PbFCl-type SmOCl
functional: DFT (r2SCAN)
specific heat at constant volume at 298 K: 0.322 kJ/(kg K)

BaNaSeF [P4/nmm]
functional: DFT (PBEsol)
Debye temperature from elastic wave velocities: 249.6 K

Pt6IrRh [P4/mmm]
functional: DFT (r2SCAN)
E_f: 0.0 eV/atom

AgCuGa2Se4 [I-42m], on the lattice of AgCuAl2Se4
functional: r²SCAN+D3(BJ)-ATM
calculated E_gap: 0.2 eV

ZrTi2Co [P4/mmm]
functional: DFT (r2SCAN)
magnetic moment: 0.2 μ_B/atom

MnGd3O7 [Cmcm]
functional: DFT (r2SCAN)
density: 7.75 g/cm3
energy above the convex hull of competing phases: 66 meV atom⁻¹
energy of cohesion: 6.28 eV/atom
N(EF): 0.49 per eV per atom

Au2Ca5N4 [P4/ncc]
functional: DFT (r2SCAN)
energy above hull (E_hull): 20 meV atom⁻¹
energy of cohesion: 4.14 eV/atom
density: 5.23 g/cm3
formation energy with SOC: -0.830 eV/atom

SnPF7 [P1]
functional: r²SCAN+rVV10
fluorine 2p occupation number per atom: 5.5
band center ε_2p − E_VBM of occupied F states: -3.86 eV

ScAsTe3 [C2/m]
functional: r²SCAN+rVV10
V/N: 30 Å^3/atom

(0001) Co surface [P6/mmm], 8.8 Å thick layer
functional: DFT (PBEsol)
average distance from each atom to its closest neighbor: 2.304 Å
slab thickness between the outermost nuclei: 7.038 Å
minimum interatomic distance: 2.250 Å

pyrochlore Sn2La2O7
functional: DFT (r2SCAN)
lanthanum 5d occupation number per atom: 1.1
band center ε_5d − E_VBM of occupied La states: -2.15 eV
lanthanum 4f occupation number per atom: 0.2
band center ε_4f − E_VBM of occupied La states: -1.32 eV
tin 5s occupation number per atom: 0.7
band center ε_5s − E_VBM of occupied Sn states: -5.84 eV

Pd4Lu3 [R-3]
functional: DFT (r2SCAN)
mean Lu Bader volume: 14.3 Å^3
mean Pd Bader volume: 23.0 Å^3

(100) Pt2YSi2 surface [P4/nmm], outermost layer Pt2YSi2, subsurface Pt2YSi2
functional: DFT (r2SCAN)
average surface stress (fxx + fyy)/2 (positive in tension): 2.8 N/m

Zn5CuIr2 [I4/mmm], neutral iridium-on-copper antisite defect (Ir_Cu), supercell size: 32 atoms
functional: DFT (r2SCAN)
density of electronic states g(E) within roughly 0.4 eV on either side of the Fermi level: 0.315 states/eV per atom

R-3m KPrS2(10-14) on P4mm BaTiO3(210)
functional: r²SCAN+rVV10
interface separation energy: 1.20 J m⁻²
shortest interatomic distance across the interface: 2.43 Å
interfacial dipole energy: -0.110 eV

Ca2MgNi2 [Immm]
functional: DFT (r2SCAN)
bulk modulus: 51 GPa

IrOF2 [Pca21]
functional: r²SCAN+rVV10
absolute value of the spin moment μS at the Ir site (SOC included): 0.26 μB
absolute value of the spin moment μS at the O site (SOC included): 0.15 μB
total spin magnetic moment with spin-orbit coupling: 0.63 μB per formula unit

Sr6Al7O16 [I-43d], (100) surface, ending in Al over SrO2 and, on the other side, ending in SrO2 over 2 O
functional: DFT (r2SCAN)
averaged surface energy E_surf: 1.01 J m⁻²
average tensile surface stress (τ11 + τ22)/2: -0.1 N/m

PdCuTe4 [P2/m]
functional: DFT (r2SCAN)
calculated E_gap: 0.0 eV

AcTlOBr2 [P4/nmm]
functional: r²SCAN+rVV10
V/N: 31 Å^3/atom

Pd4La2Ge3Si [P-4m2]
functional: DFT (r2SCAN)
mean La Bader volume: 21.4 Å^3
mean Pd Bader volume: 20.1 Å^3
mean Ge Bader volume: 17.6 Å^3
mean Si Bader volume: 15.9 Å^3

Sc3Ga5 [Cmcm]
functional: DFT (r2SCAN)
Sc 3d partial density of states at the Fermi level per eV per Sc atom: 0.71
Ga 4s partial density of states at the Fermi level per eV per Ga atom: 0.029
Ga 4p partial density of states at the Fermi level per eV per Ga atom: 0.23

AuNbTi2 [P4/mmm]
functional: DFT (r2SCAN)
CIELAB lightness L*: 84
a*: 1
CIELAB b* (+ yellow, − blue): 8
chroma in the CIE L*a*b* colour space: 8

Ga2CaAs2O7 [R32], electron carriers
functional: r²SCAN + spin-orbit coupling
peak thermoelectric power factor per relaxation time at 300 K: 14 ×10¹⁰ W/(m K² s)
peak thermoelectric power factor per relaxation time at 600 K: 25 ×10¹⁰ W/(m K² s)
peak thermoelectric power factor per relaxation time at 900 K: 29 ×10¹⁰ W/(m K² s)

Cmcm MgTi2O5(001) on Cmcm Al2TiO5(010)
functional: r²SCAN+rVV10
interface separation energy: 1.52 J m⁻²
shortest interatomic distance across the interface: 1.81 Å
interfacial dipole energy: -2.48 eV

Ta2Bi4O11 [P-1], tantalum-on-bismuth antisite defect (Ta_Bi), Wyckoff position 2i (0.25, 0.87, 0.02), at the chemical potential limit that most favours the defect
functional: r²SCAN with HSE06 band edges
remark: further charges may be stable
E_f(q = +2, EF = E_VBM): -3.26 eV
E_f(q = 0, EF = E_VBM): 3.04 eV

α-BeCl2
functional: rev-vdW-DF2
wavenumber of the lowest-lying optical phonon at the Brillouin zone centre (negative if imaginary): 78.04 cm^-1

VNbO4 [C2221]
functional: r²SCAN+U
calculated minimum direct band gap: 0.12 eV

Ti3MnN3 [P4/nmm], double counting: fixed, bands: pbesol, kelvin: 600
functional: PBEsol+DMFT at 600 K with a fixed double counting
DMFT magnetic-ion character of the band-edge states (lesser of the two edge values, 0 if there is no gap or a broad band defines it): 0.00 %

Sr2Bi2O2S3 [C2/m], F on O's site, in the growth that favours it most
functional: r²SCAN with HSE06 band edges
formation energy with the Fermi level at midgap: 0.52 eV

face-centered cubic La, temperature: 300
functional: PET-OMat, anharmonic (SCPH), on a structure that the potential relaxed and DFT didn't
static frequency of the softest supercell mode at 300 K from SCPH with an MLIP: 24 cm^-1
SCPH static frequency of the lowest cell-doubling phonon at 300 K with an MLIP: 27 cm^-1
σ^A (300 K, SCPH, MLIP, incl. zero-point motion): 0.25
vibrational free energy at 300 K from SCPH with a machine-learned potential: -99.2 meV atom⁻¹
temperature above which the structure is dynamically stable by SCPH with a machine-learning interatomic potential: 0.0 K
anharmonicity score at 300 K for classical nuclei from SCPH with an ML potential: 0.25

Au6Ag2Sb [C2/m]
functional: DFT (r2SCAN)
CIELAB lightness L*: 86
a*: 2
CIELAB b* (+ yellow, − blue): 7
chroma in the CIE L*a*b* colour space: 7